Computed values

tetragonal Y₅Co₂Cu in I4/mcm, tetragonal by DFT-r2SCAN → main component V_zz of the EFG tensor at Co -2.52 ×10²¹ V/m², electric field gradient asymmetry η at the cobalt nucleus 0.73, Co NQCC (absolute value) 25.6 MHz, Co NQR frequency ν_NQR (highest line) 5.17 MHz, main component V_zz of the EFG tensor at Cu 1.03 ×10²¹ V/m², electric field gradient asymmetry η at the copper nucleus 0.19
Y2RhCuAl4 in Amm2 by DFT-r2SCAN → main component V_zz of the EFG tensor at Rh 3.34 ×10²¹ V/m², electric field gradient asymmetry η at the rhodium nucleus 0.08, main component V_zz of the EFG tensor at Cu 3.22 ×10²¹ V/m², electric field gradient asymmetry η at the copper nucleus 0.24, Cu NQCC (absolute value) 17.1 MHz, Cu NQR frequency ν_NQR (highest line) 8.66 MHz